First-principles data

* InAg₂CaS₄ [I4̄2m]: DFT (r2SCAN) density of states at the Fermi level 0.16 per eV per atom
* MoAg [P21/m]: DFT (r2SCAN) (remark: doubtful) mean magnitude of the group velocity on the Fermi surface 4.952 10⁵ m/s